First-principles data

[r2SCAN] SrAg2InAl [No. 44]: energy above hull = 72 meV/atom, cohesive energy = 2.99 eV/atom, states at Fermi level = 0.38 per eV per atom, unenhanced Sommerfeld coefficient = 4.50 mJ/(mol K²), density = 6.18 g/cm³